Formula	Space group	Method	Result	lab value
CaLaTiO4	Aem2, No. 39	r²SCAN+U shifted to the HSE06 gap	refractive index in the long-wavelength limit 2.22; electronic dielectric constant 4.92; index of refraction at 589 nm 2.92; birefringence in the long-wavelength limit 0.189; Δn at 589 nm 1.097; direct-transition absorption onset at α = 1 × 10⁴ cm⁻¹ 2.00 eV	-
CrSnIrO6	P4_2nm, No. 102	r²SCAN+U shifted to the HSE06 gap	refractive index in the long-wavelength limit 2.93; electronic dielectric constant 8.60; index of refraction at 589 nm 3.12; birefringence in the long-wavelength limit 0.023; Δn at 589 nm 0.563; direct-transition absorption onset at α = 1 × 10⁴ cm⁻¹ 1.17 eV	-
C10H16N6NiO6	P21/c	r²SCAN+rVV10 shifted to the HSE06 gap	refractive index in the long-wavelength limit 1.69; electronic dielectric constant 2.87; index of refraction at 589 nm 1.73; birefringence in the long-wavelength limit 0.342; Δn at 589 nm 0.380; Abbe value 24	-
KHg(CN)2I	Cmcm, No. 63	r²SCAN+rVV10 shifted to the HSE06 gap	refractive index in the long-wavelength limit 1.89; electronic dielectric constant 3.57; index of refraction at 589 nm 1.96; birefringence in the long-wavelength limit 0.045; Δn at 589 nm 0.052; Abbe value 16	-
BiF3	Imm2, No. 44	r²SCAN shifted to the HSE06 gap+SOC	refractive index in the long-wavelength limit 1.83; electronic dielectric constant 3.36; index of refraction at 589 nm 1.87; birefringence in the long-wavelength limit 0.085; Δn at 589 nm 0.091; Abbe value 35	BiF3 (phase not stated): refractive index = 1.64 (at 10000 nm)
Na2CaTeS4	Imma, No. 74	r²SCAN shifted to the HSE06 gap	refractive index in the long-wavelength limit 2.82; electronic dielectric constant 7.96; index of refraction at 589 nm 3.36; birefringence in the long-wavelength limit 0.255; Δn at 589 nm 0.542; direct-transition absorption onset at α = 1 × 10⁴ cm⁻¹ 1.87 eV	-
SrSn2F6	C2/c, No. 15	r²SCAN shifted to the HSE06 gap	refractive index in the long-wavelength limit 1.75; electronic dielectric constant 3.06; index of refraction at 589 nm 1.79; birefringence in the long-wavelength limit 0.083; Δn at 589 nm 0.106; Abbe value 23	-
Na2CoU2(C2O4)6·4H2O	P-1, No. 2	r²SCAN+U shifted to the HSE06 gap	refractive index in the long-wavelength limit 1.67; electronic dielectric constant 2.80; index of refraction at 589 nm 1.70; birefringence in the long-wavelength limit 0.075; Δn at 589 nm 0.084; Abbe value 34	-
SrPdNpO6	P-31c, No. 163	r²SCAN shifted to the HSE06 gap	refractive index in the long-wavelength limit 2.23; electronic dielectric constant 4.96; index of refraction at 589 nm 2.34; birefringence in the long-wavelength limit 0.246; Δn at 589 nm 0.298; Abbe value 14	-
SrIrO4	C2/c, No. 15	r²SCAN shifted to the HSE06 gap	refractive index in the long-wavelength limit 2.46; electronic dielectric constant 6.04; index of refraction at 589 nm 3.39; birefringence in the long-wavelength limit 0.268; Δn at 589 nm 1.032; direct-transition absorption onset at α = 1 × 10⁴ cm⁻¹ 1.95 eV	-
Li4CuNBr2	Immm	r²SCAN shifted to the HSE06 gap	refractive index in the long-wavelength limit 1.97; electronic dielectric constant 3.87; index of refraction at 589 nm 2.10; birefringence in the long-wavelength limit 0.302; Δn at 589 nm 0.517; direct-transition absorption onset at α = 1 × 10⁴ cm⁻¹ 2.46 eV	-
Ca3PbSe4	Cmmm, No. 65	r²SCAN shifted to the HSE06 gap+SOC	refractive index in the long-wavelength limit 2.58; electronic dielectric constant 6.67; index of refraction at 589 nm 2.83; birefringence in the long-wavelength limit 0.021; Δn at 589 nm 0.052; direct-transition absorption onset at α = 1 × 10⁴ cm⁻¹ 2.58 eV	-
Ba2MnNbO6	I4/mmm	r²SCAN+U shifted to the HSE06 gap	refractive index in the long-wavelength limit 2.18; electronic dielectric constant 4.74; index of refraction at 589 nm 2.25; birefringence in the long-wavelength limit 0.119; Δn at 589 nm 0.156; direct-transition absorption onset at α = 1 × 10⁴ cm⁻¹ 2.91 eV	-
Ba2PbPuO6	Fm-3m, No. 225	r²SCAN shifted to the HSE06 gap	refractive index in the long-wavelength limit 2.04; electronic dielectric constant 4.18; index of refraction at 589 nm 2.10; Abbe value 21; direct-transition absorption onset at α = 1 × 10⁴ cm⁻¹ 2.96 eV; calculated E_onset − Eg 0.17 eV	-
C4H10N3O5P	P-1, No. 2	r²SCAN+rVV10 shifted to the HSE06 gap	refractive index in the long-wavelength limit 1.64; electronic dielectric constant 2.68; index of refraction at 589 nm 1.67; birefringence in the long-wavelength limit 0.288; Δn at 589 nm 0.317; Abbe value 28	-
Cs3P2Cl9	P-3m1	r²SCAN+rVV10 shifted to the HSE06 gap	refractive index in the long-wavelength limit 2.06; electronic dielectric constant 4.23; index of refraction at 589 nm 2.21; birefringence in the long-wavelength limit 0.011; Δn at 589 nm 0.026; Abbe value 7.2	-